Crystal  Symmetry  Functional  Result
ZrTa(PO4)3  R3c  r2SCAN meta-GGA  root-mean-square displacement of oxygen along the c axis at 298 K 0.122 angstrom; root mean square atomic displacement (O, ⊥ c, 298 K) 0.120 angstrom
Li3Al(BO3)2  P-1  r2SCAN meta-GGA  rms vibrational amplitude of B in the a direction at 298 K 0.073 angstrom; b-axis RMS displacement of B at 298 K 0.087 angstrom; root-mean-square displacement of boron along the c axis at 298 K 0.083 angstrom; rms vibrational amplitude of O in the a direction at 298 K 0.082 angstrom; b-axis RMS displacement of O at 298 K 0.104 angstrom; root-mean-square displacement of oxygen along the c axis at 298 K 0.100 angstrom
HfBe5  P6/mmm  r2SCAN meta-GGA  root-mean-square displacement of hafnium along the c axis at 298 K 0.062 angstrom; root mean square atomic displacement (Hf, ⊥ c, 298 K) 0.058 angstrom; root-mean-square displacement of beryllium along the c axis at 298 K 0.069 angstrom; root mean square atomic displacement (Be, ⊥ c, 298 K) 0.078 angstrom
BiTeO4  C2  r2SCAN meta-GGA  rms vibrational amplitude of O in the a direction at 298 K 0.098 angstrom; b-axis RMS displacement of O at 298 K 0.092 angstrom; root-mean-square displacement of oxygen along the c axis at 298 K 0.099 angstrom
CaHf(AsO4)2  I-4m2  r2SCAN meta-GGA  root-mean-square displacement of oxygen along the c axis at 298 K 0.075 angstrom; root mean square atomic displacement (O, ⊥ c, 298 K) 0.096 angstrom
Na5Y4Si4O16F  I-4  r2SCAN meta-GGA  root-mean-square displacement of sodium along the c axis at 298 K 0.157 angstrom; root mean square atomic displacement (Na, ⊥ c, 298 K) 0.107 angstrom; root-mean-square displacement of yttrium along the c axis at 298 K 0.070 angstrom; root mean square atomic displacement (Y, ⊥ c, 298 K) 0.065 angstrom; root-mean-square displacement of silicon along the c axis at 298 K 0.061 angstrom; root mean square atomic displacement (Si, ⊥ c, 298 K) 0.067 angstrom
Mg2SeBr2  R-3m  r2SCAN+rVV10  root-mean-square displacement of magnesium along the c axis at 298 K 0.128 angstrom; root mean square atomic displacement (Mg, ⊥ c, 298 K) 0.110 angstrom; root-mean-square displacement of selenium along the c axis at 298 K 0.108 angstrom; root mean square atomic displacement (Se, ⊥ c, 298 K) 0.093 angstrom; root-mean-square displacement of bromine along the c axis at 298 K 0.114 angstrom; root mean square atomic displacement (Br, ⊥ c, 298 K) 0.112 angstrom
Cs3TaSe4  Pnma  r2SCAN+rVV10  rms vibrational amplitude of Se in the a direction at 298 K 0.160 angstrom; b-axis RMS displacement of Se at 298 K 0.191 angstrom; root-mean-square displacement of selenium along the c axis at 298 K 0.168 angstrom
ZnNiPtO4  Imma  r2SCAN+U  rms vibrational amplitude of Zn in the a direction at 298 K 0.084 angstrom; b-axis RMS displacement of Zn at 298 K 0.069 angstrom; root-mean-square displacement of zinc along the c axis at 298 K 0.074 angstrom; rms vibrational amplitude of Ni in the a direction at 298 K 0.067 angstrom; b-axis RMS displacement of Ni at 298 K 0.065 angstrom; root-mean-square displacement of nickel along the c axis at 298 K 0.066 angstrom
EuCu2Ge2  I4/mmm  r2SCAN meta-GGA  root-mean-square displacement of europium along the c axis at 298 K 0.091 angstrom; root mean square atomic displacement (Eu, ⊥ c, 298 K) 0.076 angstrom; root-mean-square displacement of copper along the c axis at 298 K 0.090 angstrom; root mean square atomic displacement (Cu, ⊥ c, 298 K) 0.109 angstrom; root-mean-square displacement of germanium along the c axis at 298 K 0.087 angstrom; root mean square atomic displacement (Ge, ⊥ c, 298 K) 0.088 angstrom
BaCu(CO3)F2  Pbcm  r2SCAN meta-GGA  rms vibrational amplitude of Ba in the a direction at 298 K 0.098 angstrom; b-axis RMS displacement of Ba at 298 K 0.098 angstrom; root-mean-square displacement of barium along the c axis at 298 K 0.089 angstrom; rms vibrational amplitude of Cu in the a direction at 298 K 0.090 angstrom; b-axis RMS displacement of Cu at 298 K 0.085 angstrom; root-mean-square displacement of copper along the c axis at 298 K 0.090 angstrom
SrGeN2  C2/c  r2SCAN meta-GGA  rms vibrational amplitude of N in the a direction at 298 K 0.081 angstrom; b-axis RMS displacement of N at 298 K 0.081 angstrom; root-mean-square displacement of nitrogen along the c axis at 298 K 0.073 angstrom
V2MoF8  C2/m  r2SCAN+U  rms vibrational amplitude of V in the a direction at 298 K 0.083 angstrom; b-axis RMS displacement of V at 298 K 0.079 angstrom; root-mean-square displacement of vanadium along the c axis at 298 K 0.077 angstrom; rms vibrational amplitude of Mo in the a direction at 298 K 0.078 angstrom; b-axis RMS displacement of Mo at 298 K 0.068 angstrom; root-mean-square displacement of molybdenum along the c axis at 298 K 0.096 angstrom
CuMg(SeO3)2  C2/m  r2SCAN meta-GGA  rms vibrational amplitude of Cu in the a direction at 298 K 0.117 angstrom; b-axis RMS displacement of Cu at 298 K 0.075 angstrom; root-mean-square displacement of copper along the c axis at 298 K 0.085 angstrom; rms vibrational amplitude of Mg in the a direction at 298 K 0.106 angstrom; b-axis RMS displacement of Mg at 298 K 0.100 angstrom; root-mean-square displacement of magnesium along the c axis at 298 K 0.089 angstrom
Ca2Cu  Pnma  r2SCAN+rVV10  rms vibrational amplitude of Ca in the a direction at 298 K 0.128 angstrom; b-axis RMS displacement of Ca at 298 K 0.133 angstrom; root-mean-square displacement of calcium along the c axis at 298 K 0.133 angstrom; rms vibrational amplitude of Cu in the a direction at 298 K 0.140 angstrom; b-axis RMS displacement of Cu at 298 K 0.114 angstrom; root-mean-square displacement of copper along the c axis at 298 K 0.130 angstrom
Cs2MnO4 (cesium manganate(VI))  Pnma  r2SCAN+U  rms vibrational amplitude of O in the a direction at 298 K 0.163 angstrom; b-axis RMS displacement of O at 298 K 0.169 angstrom; root-mean-square displacement of oxygen along the c axis at 298 K 0.166 angstrom
K2LiMnO4  C2/m  r2SCAN+U  rms vibrational amplitude of Mn in the a direction at 298 K 0.097 angstrom; b-axis RMS displacement of Mn at 298 K 0.092 angstrom; root-mean-square displacement of manganese along the c axis at 298 K 0.081 angstrom; rms vibrational amplitude of O in the a direction at 298 K 0.137 angstrom; b-axis RMS displacement of O at 298 K 0.126 angstrom; root-mean-square displacement of oxygen along the c axis at 298 K 0.120 angstrom
VSF3  P21/c  r2SCAN+U  rms vibrational amplitude of F in the a direction at 298 K 0.141 angstrom; b-axis RMS displacement of F at 298 K 0.140 angstrom; root-mean-square displacement of fluorine along the c axis at 298 K 0.140 angstrom
La2O2(O2)  C2/m  r2SCAN meta-GGA  rms vibrational amplitude of La in the a direction at 298 K 0.070 angstrom; b-axis RMS displacement of La at 298 K 0.068 angstrom; root-mean-square displacement of lanthanum along the c axis at 298 K 0.067 angstrom; rms vibrational amplitude of O in the a direction at 298 K 0.098 angstrom; b-axis RMS displacement of O at 298 K 0.086 angstrom; root-mean-square displacement of oxygen along the c axis at 298 K 0.093 angstrom